Simulation summary

DFT (PBEsol) run on BaSrIrGa in R3m finished: cell volume (hexagonal axes) = 402.1 Å³, number of atoms in the cell = 12, volume per atom = 33.51 Å³
PET-OMat-S (machine-learned potential) run on Nb1 S8 Sb1 Sr4 in C2/m, no. 12 finished: cell volume (28 atoms) = 745.7 Å³, volume per atom = 26.63 Å³